compound  symmetry  functional  density [g/cc]  energy relative to competing phases [meV per atom]  E$_{coh}$ [eV atom⁻¹]  density of states at the Fermi level [per eV per atom]
Ta2Al4C5  R-3m  r2SCAN  7.13  44  6.56  0.13